First-principles data

At the DFT (LDA) level, tetragonal ZnNiP (P4/nmm, #129) shows a cell volume V (6 atoms) of 75.00 Å³.
According to DFT-r2SCAN, orthorhombic Sc₃S (Cmcm, #63) has a volume of the conventional unit cell (16 atoms) of 321.4 Å³ and a volume per atom of 20.09 Å³.
At the vdW-DF3-opt1 level, GePbSi2C3Sn (Cm) shows a unit cell volume of 254.1 Å³ and a number of formula units Z of 2.
At the r2SCAN+rVV10 level, orthorhombic BeAl₂S₄ (Pnma, #62) shows a unit-cell volume (28 atoms) of 461.2 Å³.
At the PBEsol+D3(BJ) level, InSiO3 (P-31m) shows a unit cell volume (Z = 2) of 133.5 Å³.
At the GFN1-xTB (tight binding) level, orthorhombic TaNb₁₁ (Immm, #71) shows a conventional cell volume (24 atoms) of 451.5 Å³.
According to DFT-HSE06, orthorhombic Be₅Se₃S₂ (Cmc2₁, #36) has a volume of the conventional unit cell of 1272 Å³ and a number of formula units Z of 8.
According to DFT-r2SCAN, orthorhombic VCoP (Pnma, #62) has a unit cell volume (12 atoms) of 136.6 Å³.